DFT results

r2SCAN + SOC gives holes in Ba2 N3 Nb1 (C2/c, #15) an absolute Seebeck coefficient S(T = 900 K) at doping level N = 1e+18 cm⁻³ of 822 μV/K, an absolute Seebeck coefficient S(T = 900 K) at doping level N = 1e+19 cm⁻³ of 624 μV/K, an absolute Seebeck coefficient S(T = 900 K) at doping level N = 1e+20 cm⁻³ of 426 μV/K and an absolute Seebeck coefficient S(T = 900 K) at doping level N = 1e+21 cm⁻³ of 233 μV/K.

HSE06 + SOC predicts that holes in Mg1 N2 Ti1 (R-3m, #166) has an absolute Seebeck coefficient S(T = 900 K) at doping level N = 1e+18 cm⁻³ of 659 μV/K, an absolute Seebeck coefficient S(T = 900 K) at doping level N = 1e+19 cm⁻³ of 466 μV/K, an absolute Seebeck coefficient S(T = 900 K) at doping level N = 1e+20 cm⁻³ of 275 μV/K and an absolute Seebeck coefficient S(T = 900 K) at doping level N = 1e+21 cm⁻³ of 132 μV/K.

r2SCAN + SOC predicts that electron transport in As4 Ga2 Mg1 Sn1 (I-42m, #121) has an absolute Seebeck coefficient S(T = 900 K) at doping level N = 1e+18 cm⁻³ of -347 μV/K, an absolute Seebeck coefficient S(T = 900 K) at doping level N = 1e+19 cm⁻³ of -201 μV/K and an absolute Seebeck coefficient S(T = 900 K) at doping level N = 1e+20 cm⁻³ of -136 μV/K.

r2SCAN + SOC gives electron transport in double perovskite Sr<sub>2</sub>CaUO<sub>6</sub> (remark: The electrons are so heavy that they may hop rather than move in bands, which the calculation assumes) an absolute Seebeck coefficient S(T = 900 K) at doping level N = 1e+18 cm⁻³ of -813 μV/K, an absolute Seebeck coefficient S(T = 900 K) at doping level N = 1e+19 cm⁻³ of -615 μV/K, an absolute Seebeck coefficient S(T = 900 K) at doping level N = 1e+20 cm⁻³ of -416 μV/K and an absolute Seebeck coefficient S(T = 900 K) at doping level N = 1e+21 cm⁻³ of -212 μV/K.

r2SCAN + SOC gives holes in scheelite-type LiBiF<sub>4</sub> an absolute Seebeck coefficient S(T = 900 K) at doping level N = 1e+18 cm⁻³ of 789 μV/K, an absolute Seebeck coefficient S(T = 900 K) at doping level N = 1e+19 cm⁻³ of 590 μV/K, an absolute Seebeck coefficient S(T = 900 K) at doping level N = 1e+20 cm⁻³ of 392 μV/K and an absolute Seebeck coefficient S(T = 900 K) at doping level N = 1e+21 cm⁻³ of 194 μV/K.

HSE06 + SOC gives holes in Cd3 Mg1 O4 (Cmmm, #65) an absolute Seebeck coefficient S(T = 900 K) at doping level N = 1e+18 cm⁻³ of 812 μV/K, an absolute Seebeck coefficient S(T = 900 K) at doping level N = 1e+19 cm⁻³ of 617 μV/K, an absolute Seebeck coefficient S(T = 900 K) at doping level N = 1e+20 cm⁻³ of 419 μV/K and an absolute Seebeck coefficient S(T = 900 K) at doping level N = 1e+21 cm⁻³ of 224 μV/K.

r2SCAN + SOC gives electron transport in Be2 F5 Tl1 (C2/c, #15) an absolute Seebeck coefficient S(T = 900 K) at doping level N = 1e+18 cm⁻³ of -612 μV/K, an absolute Seebeck coefficient S(T = 900 K) at doping level N = 1e+19 cm⁻³ of -414 μV/K and an absolute Seebeck coefficient S(T = 900 K) at doping level N = 1e+20 cm⁻³ of -220 μV/K.

HSE06 + SOC predicts that electrons in AgAlSnSe4 (I-4) has an absolute Seebeck coefficient S(T = 900 K) at doping level N = 1e+18 cm⁻³ of -463 μV/K, an absolute Seebeck coefficient S(T = 900 K) at doping level N = 1e+19 cm⁻³ of -273 μV/K and an absolute Seebeck coefficient S(T = 900 K) at doping level N = 1e+20 cm⁻³ of -135 μV/K.

HSE06 + SOC predicts that electron transport in Ca4 F2 O3 (C2/m, #12) has an absolute Seebeck coefficient S(T = 900 K) at doping level N = 1e+18 cm⁻³ of -566 μV/K, an absolute Seebeck coefficient S(T = 900 K) at doping level N = 1e+19 cm⁻³ of -370 μV/K, an absolute Seebeck coefficient S(T = 900 K) at doping level N = 1e+20 cm⁻³ of -186 μV/K and an absolute Seebeck coefficient S(T = 900 K) at doping level N = 1e+21 cm⁻³ of -75 μV/K.

r2SCAN + SOC gives holes in lanthanum oxyorthosilicate (La<sub>2</sub>SiO<sub>5</sub>) (C2/c, #15) an absolute Seebeck coefficient S(T = 900 K) at doping level N = 1e+18 cm⁻³ of 752 μV/K, an absolute Seebeck coefficient S(T = 900 K) at doping level N = 1e+19 cm⁻³ of 553 μV/K, an absolute Seebeck coefficient S(T = 900 K) at doping level N = 1e+20 cm⁻³ of 355 μV/K and an absolute Seebeck coefficient S(T = 900 K) at doping level N = 1e+21 cm⁻³ of 157 μV/K.

r2SCAN + SOC gives holes in Bi2 O2 Sr2 Te3 (C2/m, #12) (remark: The undoped crystal's own electrons and holes change the coefficient by 10 μV/K or more up to 10¹⁹ per cm³ at 900 K, and the second set's often at heavier doping and lower temperature too. Those values hang on the gap, and on giving electrons and holes the same relaxation time. r2SCAN usually makes a gap too narrow. HSE06 gives these bands a gap of 0.84 eV) an absolute Seebeck coefficient S(T = 900 K) at doping level N = 1e+18 cm⁻³ of 269 μV/K, an absolute Seebeck coefficient S(T = 900 K) at doping level N = 1e+19 cm⁻³ of 403 μV/K, an absolute Seebeck coefficient S(T = 900 K) at doping level N = 1e+20 cm⁻³ of 238 μV/K and an absolute Seebeck coefficient S(T = 900 K) at doping level N = 1e+21 cm⁻³ of 83 μV/K.

r2SCAN + SOC predicts that holes in cesium guanidinate (CH<sub>4</sub>CsN<sub>3</sub>) (Pnma, #62) has an absolute Seebeck coefficient S(T = 900 K) at doping level N = 1e+18 cm⁻³ of 772 μV/K, an absolute Seebeck coefficient S(T = 900 K) at doping level N = 1e+19 cm⁻³ of 573 μV/K, an absolute Seebeck coefficient S(T = 900 K) at doping level N = 1e+20 cm⁻³ of 375 μV/K and an absolute Seebeck coefficient S(T = 900 K) at doping level N = 1e+21 cm⁻³ of 179 μV/K.

r2SCAN + SOC gives electron transport in Bi2 Ge1 Se4 (R-3m, #166) (remark: The undoped crystal's own electrons and holes change the coefficient by 10 μV/K or more up to 10¹⁹ per cm³ at 600 K and up to 10¹⁹ at 900 K, and the second set's often at heavier doping and lower temperature too. Those values, of which some even have their sign reversed, hang on the gap, and on giving electrons and holes the same relaxation time. r2SCAN usually makes a gap too narrow. HSE06 gives these bands a gap of 0.33 eV) an absolute Seebeck coefficient S(T = 900 K) at doping level N = 1e+18 cm⁻³ of 30 μV/K, an absolute Seebeck coefficient S(T = 900 K) at doping level N = 1e+19 cm⁻³ of -56 μV/K and an absolute Seebeck coefficient S(T = 900 K) at doping level N = 1e+20 cm⁻³ of -143 μV/K.

HSE06 + SOC gives electron transport in Ag1 Ba1 Se3 Y1 (Cmcm, #63) an absolute Seebeck coefficient S(T = 900 K) at doping level N = 1e+18 cm⁻³ of -593 μV/K, an absolute Seebeck coefficient S(T = 900 K) at doping level N = 1e+19 cm⁻³ of -395 μV/K, an absolute Seebeck coefficient S(T = 900 K) at doping level N = 1e+20 cm⁻³ of -207 μV/K and an absolute Seebeck coefficient S(T = 900 K) at doping level N = 1e+21 cm⁻³ of -67 μV/K.

r2SCAN + SOC gives electron transport in B3 H18 Li1 Mg1 N2 (P6<sub>3</sub>/m, #176) an absolute Seebeck coefficient S(T = 900 K) at doping level N = 1e+18 cm⁻³ of -643 μV/K, an absolute Seebeck coefficient S(T = 900 K) at doping level N = 1e+19 cm⁻³ of -446 μV/K, an absolute Seebeck coefficient S(T = 900 K) at doping level N = 1e+20 cm⁻³ of -257 μV/K and an absolute Seebeck coefficient S(T = 900 K) at doping level N = 1e+21 cm⁻³ of -106 μV/K.

r2SCAN + SOC predicts that electron transport in Au2 K2 P2 Se6 (C2/m, #12) has an absolute Seebeck coefficient S(T = 900 K) at doping level N = 1e+18 cm⁻³ of -601 μV/K, an absolute Seebeck coefficient S(T = 900 K) at doping level N = 1e+19 cm⁻³ of -407 μV/K, an absolute Seebeck coefficient S(T = 900 K) at doping level N = 1e+20 cm⁻³ of -220 μV/K and an absolute Seebeck coefficient S(T = 900 K) at doping level N = 1e+21 cm⁻³ of -76 μV/K.

r2SCAN + SOC gives holes in Sb4 Se3 (R-3m, #166) (remark: The undoped crystal's own electrons and holes change the coefficient by 10 μV/K or more up to 10²⁰ per cm³ at 300 K, up to 10²⁰ at 600 K and up to 10²⁰ at 900 K, and the second set's often at heavier doping and lower temperature too. Those values, of which some even have their sign reversed, hang on the overlap, and on giving electrons and holes the same relaxation time. r2SCAN can close a real gap. HSE06 gives these bands no gap) an absolute Seebeck coefficient S(T = 900 K) at doping level N = 1e+21 cm⁻³ of 17 μV/K.

r2SCAN + SOC predicts that electron transport in Bi2 O9 Si3 (P6<sub>3</sub>/m, #176) has an absolute Seebeck coefficient S(T = 900 K) at doping level N = 1e+18 cm⁻³ of -703 μV/K, an absolute Seebeck coefficient S(T = 900 K) at doping level N = 1e+19 cm⁻³ of -505 μV/K, an absolute Seebeck coefficient S(T = 900 K) at doping level N = 1e+20 cm⁻³ of -309 μV/K and an absolute Seebeck coefficient S(T = 900 K) at doping level N = 1e+21 cm⁻³ of -125 μV/K.

r2SCAN + SOC gives electrons in CuGeON (Pmc21) an absolute Seebeck coefficient S(T = 900 K) at doping level N = 1e+18 cm⁻³ of -554 μV/K, an absolute Seebeck coefficient S(T = 900 K) at doping level N = 1e+19 cm⁻³ of -362 μV/K and an absolute Seebeck coefficient S(T = 900 K) at doping level N = 1e+20 cm⁻³ of -178 μV/K.

r2SCAN + SOC predicts that electron transport in Li5 O5 Ta1 (C2/m, #12) has an absolute Seebeck coefficient S(T = 900 K) at doping level N = 1e+18 cm⁻³ of -772 μV/K, an absolute Seebeck coefficient S(T = 900 K) at doping level N = 1e+19 cm⁻³ of -573 μV/K, an absolute Seebeck coefficient S(T = 900 K) at doping level N = 1e+20 cm⁻³ of -375 μV/K and an absolute Seebeck coefficient S(T = 900 K) at doping level N = 1e+21 cm⁻³ of -181 μV/K.

r2SCAN + SOC predicts that holes in HgCdTe2 (Cm) (remark: The undoped crystal's own electrons and holes change the coefficient by 10 μV/K or more up to 10¹⁸ per cm³ at 300 K, up to 10¹⁹ at 600 K and up to 10¹⁹ at 900 K, and the second set's often at heavier doping and lower temperature too. Those values, of which some even have their sign reversed, hang on the gap, and on giving electrons and holes the same relaxation time. r2SCAN usually makes a gap too narrow. HSE06 gives these bands a gap of 0.46 eV) has an absolute Seebeck coefficient S(T = 900 K) at doping level N = 1e+18 cm⁻³ of -69 μV/K, an absolute Seebeck coefficient S(T = 900 K) at doping level N = 1e+19 cm⁻³ of 86 μV/K, an absolute Seebeck coefficient S(T = 900 K) at doping level N = 1e+20 cm⁻³ of 207 μV/K and an absolute Seebeck coefficient S(T = 900 K) at doping level N = 1e+21 cm⁻³ of 79 μV/K.

HSE06 + SOC predicts that electron transport in P1 S2 Sc1 Se2 (P-1, #2) has an absolute Seebeck coefficient S(T = 900 K) at doping level N = 1e+18 cm⁻³ of -657 μV/K, an absolute Seebeck coefficient S(T = 900 K) at doping level N = 1e+19 cm⁻³ of -459 μV/K, an absolute Seebeck coefficient S(T = 900 K) at doping level N = 1e+20 cm⁻³ of -262 μV/K and an absolute Seebeck coefficient S(T = 900 K) at doping level N = 1e+21 cm⁻³ of -84 μV/K.

HSE06 + SOC predicts that electron transport in Cd4 S1 Se1 Te2 (I-42m, #121) has an absolute Seebeck coefficient S(T = 900 K) at doping level N = 1e+18 cm⁻³ of -372 μV/K, an absolute Seebeck coefficient S(T = 900 K) at doping level N = 1e+19 cm⁻³ of -188 μV/K and an absolute Seebeck coefficient S(T = 900 K) at doping level N = 1e+20 cm⁻³ of -66 μV/K.

HSE06 + SOC predicts that electron transport in wurtzite gallium antimonide (P6<sub>3</sub>mc, #186) has an absolute Seebeck coefficient S(T = 900 K) at doping level N = 1e+18 cm⁻³ of -358 μV/K, an absolute Seebeck coefficient S(T = 900 K) at doping level N = 1e+19 cm⁻³ of -324 μV/K, an absolute Seebeck coefficient S(T = 900 K) at doping level N = 1e+20 cm⁻³ of -207 μV/K and an absolute Seebeck coefficient S(T = 900 K) at doping level N = 1e+21 cm⁻³ of -114 μV/K.

HSE06 + SOC gives holes in Ga1 Re1 Si1 (P4/nmm, #129) an absolute Seebeck coefficient S(T = 900 K) at doping level N = 1e+18 cm⁻³ of 133 μV/K, an absolute Seebeck coefficient S(T = 900 K) at doping level N = 1e+19 cm⁻³ of 345 μV/K, an absolute Seebeck coefficient S(T = 900 K) at doping level N = 1e+20 cm⁻³ of 200 μV/K and an absolute Seebeck coefficient S(T = 900 K) at doping level N = 1e+21 cm⁻³ of 59 μV/K.

r2SCAN + SOC gives electron transport in orthorhombic-I zirconia an absolute Seebeck coefficient S(T = 900 K) at doping level N = 1e+18 cm⁻³ of -761 μV/K, an absolute Seebeck coefficient S(T = 900 K) at doping level N = 1e+19 cm⁻³ of -562 μV/K, an absolute Seebeck coefficient S(T = 900 K) at doping level N = 1e+20 cm⁻³ of -366 μV/K and an absolute Seebeck coefficient S(T = 900 K) at doping level N = 1e+21 cm⁻³ of -179 μV/K.

r2SCAN + SOC predicts that holes in TiNiSi-type TiPtGe (remark: The undoped crystal's own electrons and holes change the coefficient by 10 μV/K or more up to 10²⁰ per cm³ at 300 K, up to 10²¹ at 600 K and up to 10²¹ at 900 K, and the second set's often at heavier doping and lower temperature too. Those values hang on the overlap, and on giving electrons and holes the same relaxation time. HSE06 gives these bands no gap) has an absolute Seebeck coefficient S(T = 900 K) at doping level N = 1e+18 cm⁻³ of 12 μV/K, an absolute Seebeck coefficient S(T = 900 K) at doping level N = 1e+19 cm⁻³ of 12 μV/K, an absolute Seebeck coefficient S(T = 900 K) at doping level N = 1e+20 cm⁻³ of 18 μV/K and an absolute Seebeck coefficient S(T = 900 K) at doping level N = 1e+21 cm⁻³ of 59 μV/K.

r2SCAN + SOC gives holes in Ca1 O7 P2 Pd1 (Imma, #74) (remark: The undoped crystal's own electrons and holes change the coefficient by 10 μV/K or more up to 10¹⁸ per cm³ at 600 K and up to 10¹⁹ at 900 K, and the second set's often at heavier doping and lower temperature too. Those values hang on the gap, and on giving electrons and holes the same relaxation time. r2SCAN usually makes a gap too narrow. HSE06 gives these bands a gap of 2.38 eV) an absolute Seebeck coefficient S(T = 900 K) at doping level N = 1e+18 cm⁻³ of 434 μV/K, an absolute Seebeck coefficient S(T = 900 K) at doping level N = 1e+19 cm⁻³ of 447 μV/K, an absolute Seebeck coefficient S(T = 900 K) at doping level N = 1e+20 cm⁻³ of 318 μV/K and an absolute Seebeck coefficient S(T = 900 K) at doping level N = 1e+21 cm⁻³ of 107 μV/K.

r2SCAN + SOC predicts that electrons in Ag2GeF6 (P21/c) has an absolute Seebeck coefficient S(T = 900 K) at doping level N = 1e+18 cm⁻³ of -545 μV/K, an absolute Seebeck coefficient S(T = 900 K) at doping level N = 1e+19 cm⁻³ of -348 μV/K and an absolute Seebeck coefficient S(T = 900 K) at doping level N = 1e+20 cm⁻³ of -164 μV/K.

HSE06 + SOC gives electrons in ScGaAl2O6 (C2/c) an absolute Seebeck coefficient S(T = 900 K) at doping level N = 1e+18 cm⁻³ of -538 μV/K, an absolute Seebeck coefficient S(T = 900 K) at doping level N = 1e+19 cm⁻³ of -343 μV/K, an absolute Seebeck coefficient S(T = 900 K) at doping level N = 1e+20 cm⁻³ of -168 μV/K and an absolute Seebeck coefficient S(T = 900 K) at doping level N = 1e+21 cm⁻³ of -81 μV/K.

r2SCAN + SOC gives electron transport in Al6 Cr1 O16 Sr4 (I-4m2, #119) (remark: The electrons are so heavy that they may hop rather than move in bands, which the calculation assumes) an absolute Seebeck coefficient S(T = 900 K) at doping level N = 1e+18 cm⁻³ of -741 μV/K, an absolute Seebeck coefficient S(T = 900 K) at doping level N = 1e+19 cm⁻³ of -542 μV/K, an absolute Seebeck coefficient S(T = 900 K) at doping level N = 1e+20 cm⁻³ of -343 μV/K and an absolute Seebeck coefficient S(T = 900 K) at doping level N = 1e+21 cm⁻³ of -134 μV/K.

HSE06 + SOC gives holes in Sr3In2P4 (Pnnm) an absolute Seebeck coefficient S(T = 900 K) at doping level N = 1e+18 cm⁻³ of 642 μV/K, an absolute Seebeck coefficient S(T = 900 K) at doping level N = 1e+19 cm⁻³ of 445 μV/K, an absolute Seebeck coefficient S(T = 900 K) at doping level N = 1e+20 cm⁻³ of 256 μV/K and an absolute Seebeck coefficient S(T = 900 K) at doping level N = 1e+21 cm⁻³ of 106 μV/K.